First-principles data

- In3HfF7 (Cm): r2SCAN calculated dE_g/d ln V 2.77 eV, calculated dE_g^dir/d ln V 1.46 eV